DFT results

r2SCAN predicts that the Y-Pt-Zn-In compound Y3Pt2ZnIn3 (space group P-62m) has a worst-axis resistivity scaling figure of merit ρ_0 × λ of 33.8 ×10⁻¹⁶ Ω m². r2SCAN with HSE06 band edges gives O_i in Li4SeO5 (space group C2/c) (growth conditions giving the lowest defect formation energy) an E_form at the VBM (q = +2) of 1.03 eV, an E_form at the VBM (q = +1) of 1.37 eV, an E_form at the VBM (q = 0) of 2.87 eV, an E_form at the VBM (q = -1) of 5.79 eV and an E_form at the VBM (q = -2) of 8.78 eV. r2SCAN predicts that the zirconium manganese silicide ZrMn2Si2 (space group I4/mmm) has a Zr 4d projected DOS at the Fermi level (states/eV per Zr atom) of 0.50, a Mn 3d projected DOS at the Fermi level (states/eV per Mn atom) of 0.60 and a Si 3p projected DOS at the Fermi level (states/eV per Si atom) of 0.097. r2SCAN+SOC gives electrons in BaSr2Sb2 (space group P-3m1) a Seebeck coefficient α for a doping density of 1e+18/cm³ at 900 K of -690 μV K⁻¹, a Seebeck coefficient α for a doping density of 1e+19/cm³ at 900 K of -494 μV K⁻¹, a Seebeck coefficient α for a doping density of 1e+20/cm³ at 900 K of -299 μV K⁻¹ and a Seebeck coefficient α for a doping density of 1e+21/cm³ at 900 K of -123 μV K⁻¹. r2SCAN predicts that a (101)-oriented surface of copper zinc aluminum selenide CuZn2AlSe4 (space group I-42m) (outermost layer a half-occupied layer of Cu, subsurface Se, from the bulk band edges) has a surface EA of 3.9 eV. r2SCAN predicts that the cadmium lead gallium oxide CdPb3Ga4O10 (space group P1) has a cell volume per atom of 15 Å³ per atom. r2SCAN predicts that LaSc(BO3)2 (space group R-3) has a r²SCAN bandgap excluding SOC of 5.24 eV. r2SCAN gives Rh2Li2GeO6 (space group C2/m) an effective electron mass at 8° to the a direction of 1.6 m0, an electron effective mass along b of 2.5 m0 and an effective mass of electrons at an angle of 8° to the normal of the ab plane of 4.3 m0. HSE06 gives N on Al's site in ScAl7N8 (space group Cm) (site 2a at 0.51 0 0.01) an emission linewidth at 300 K for hole capture by the -1 charge state of 0.75 eV. r2SCAN predicts that Cu15Al4Sn (space group P4/mmm) has an interband contribution to ε_2 at 0.5 eV of 58, an interband contribution to ε_2 at 0.75 eV of 20, an interband contribution to ε_2 at 1 eV of 7.2, an interband contribution to ε_2 at 1.25 eV of 4.6, an interband contribution to ε_2 at 1.5 eV of 4.4 and an interband contribution to ε_2 at 2 eV of 6.8. r2SCAN gives SnCd30Se21S11 (space group Cm) a shear modulus G of 15 GPa and an elastic modulus (E) of 42 GPa. r2SCAN predicts that Y5In2Si (space group Pbam) has an Y 4d orbital occupancy per atom of 2.0, an E_F-referenced center of mass of the occupied Y 4d partial DOS of -1.58 eV, an In 5s orbital occupancy per atom of 1.2, an E_F-referenced center of mass of the occupied In 5s partial DOS of -5.64 eV, an In 5p orbital occupancy per atom of 2.6 and an E_F-referenced center of mass of the occupied In 5p partial DOS of -1.53 eV. HSE06+SOC predicts that HgxZn1−xTe (x = 0.375)/MgTe grown on MgTe(001) has a conduction band offset of MgTe with respect to Hg0.375Zn0.625Te of 1.214 eV, a valence band offset of Hg0.375Zn0.625Te with respect to MgTe of 1.015 eV, a theoretical band gap of Hg0.375Zn0.625Te of 0.773 eV and a theoretical band gap of MgTe of 3.003 eV. r2SCAN+rVV10 shifted to the HSE06 gap predicts that the calcium iridium fluoride CaIrF6 (space group C2/m) has an index of refraction at 589 nm along a principal axis tilted 14° from b of 1.64, a 589 nm refractive index for polarization 11° off the c-axis of 1.68 and a n(589 nm) at 22° from the a axis of 1.72. r2SCAN+U+rVV10 shifted to the HSE06 gap predicts that the iridium vanadium iodide IrVI6 (space group P-31m) has a long-wavelength refractive index of 2.51, an ε_inf of 6.30, a real refractive index (589 nm) of 2.61, a static electronic birefringence of 0.245, a Δn(589 nm) of 0.157 and a photon energy hν at the 1 per micron onset of direct absorption of 1.84 eV. r2SCAN gives the Ta-Nb compound Ta6Nb (space group R-3) an absolute value of eQV_zz/h at the niobium nucleus of 11.7 MHz and a highest-frequency Nb NQR line of 1.94 MHz. r2SCAN+rVV10 shifted to the HSE06 gap gives C22H18 (space group P-1) a n(589 nm) at 35° from the a axis of 1.70, a RI (λ = 589 nm, close to the ac-plane normal) of 1.84 and a 589 nm refractive index for polarization 20° off the c-axis of 1.95. r2SCAN+rVV10 predicts that the hafnium iron silicide Hf3Fe2Si3 (space group Cmcm) has a maximum local magnetic moment of 1.82 Bohr magnetons, a saturation magnetic polarisation J_s of 0.00 T, an unsigned degree of spin polarisation at E_F of 0.00 % and an energy advantage of parallel spin alignment over the best alternative arrangement of -50 meV per magnetic atom. r2SCAN+SOC predicts that the Ti-Ta-Pd compound Ti3TaPd2 (space group P4/mmm) has a local orbital moment on Pd for spin quantisation along the c axis of 0.001 Bohr magnetons and a m_orb(Pd) for M ∥ a of -0.003 Bohr magnetons. r2SCAN predicts that the zirconium nickel germanide ZrNi2Ge2 (space group P4/nmm) has a main component V_zz of the EFG tensor at Zr of 4.96 ×10²¹ V/m², an EFG asymmetry parameter η at the Zr site of 0.00, an absolute value of eQV_zz/h at the zirconium nucleus of 21.1 MHz and a highest-frequency Zr NQR line of 6.33 MHz. r2SCAN predicts that the Mg-Rh compound Mg3Rh5 (space group Cmmm) has a theoretical band gap of 0.0 eV. r2SCAN predicts that the Y-Ru-Ir compound Y2RuIr (space group P4/mmm) has a shear modulus G of 57.1 GPa, an elastic modulus (E) of 149 GPa, a Poisson's ratio ν of 0.31, a volumetric mass density of 9.93 g/cm³, a B of 131 GPa and a universal elastic anisotropy index of 0.05. HSE06 predicts that the Ba-Pt-Zn compound BaPt2Zn2 (space group I4/mmm) (at 2 GPa) has a theoretical band gap of 0.0 eV. r2SCAN gives B1 lanthanum monoantimonide a shear modulus G of 33 GPa and an elastic modulus (E) of 83 GPa. GW (G₀W₀@r2SCAN) gives Mn2La2O3Se2 (space group I4/mmm) a quasiparticle residue at the top of the valence band of 0.72 and a QP weight at the CBM of 0.75. HSE06 predicts that the nickel cobalt vanadium sulfide NiCo4VS8 (space group R3m) has a theoretical minimum direct energy gap of 0.64 eV. r2SCAN predicts that Ni3Si (space group P63/mmc) has a volumetric mass density of 8.133 g/cm³, a mean NN distance of 2.428 Å, a cell length a of 4.935 Å, a c-axis lattice parameter of 3.952 Å and a minimum nearest-neighbour distance for Ni of 2.428 Å. In the lab, Ni3Si (Pm-3m) shows a density of 7.857 g/cm³ (X-ray). r2SCAN predicts that Pt3GaB (space group R32) has a main component V_zz of the EFG tensor at Ga of 7.54 ×10²¹ V/m², an EFG asymmetry parameter η at the Ga site of 0.00, an absolute value of eQV_zz/h at the gallium nucleus of 31.2 MHz, a highest-frequency Ga NQR line of 15.6 MHz and an EFG asymmetry parameter η at the B site of 0.00. r2SCAN+rVV10 gives the magnesium gallium iodide MgGa2I8 (space group C2/m) a main component V_zz of the EFG tensor at Mg of 0.64 ×10²¹ V/m², an EFG asymmetry parameter η at the Mg site of 0.02, an absolute value of eQV_zz/h at the magnesium nucleus of 3.07 MHz, a highest-frequency Mg NQR line of 0.920 MHz, a main component V_zz of the EFG tensor at Ga of -2.85 ×10²¹ V/m² and an EFG asymmetry parameter η at the Ga site of 0.82. r2SCAN gives CaPaF6 (space group Fm-3m) a formation energy relative to the convex hull of 46 meV per atom, a crystal binding energy relative to isolated atoms of 5.85 eV atom⁻¹, a volumetric mass density of 3.62 g/cm³ and a formation energy with SOC of -4.131 eV atom⁻¹. r2SCAN predicts that RuPuAsH2 (space group Cmcm) has a saturation magnetic polarisation J_s of 0.98 T and a DOS spin polarization at E_F of 67 %. PBE0 gives a vacancy of Zr next to interstitial H in HfZrO4 (space group Pc) (an ordered alloy) (remark: v_Zr can rearrange into a lower defect) an association energy (energy released on pairing) for V_Zr′′ + H_i^{•} ⇌ (V_Zr–H_i)′ of 1.79 eV and an association energy (energy released on pairing) for V_Zr′′′′ + H_i^{•} ⇌ (V_Zr–H_i)′′′ of 2.31 eV.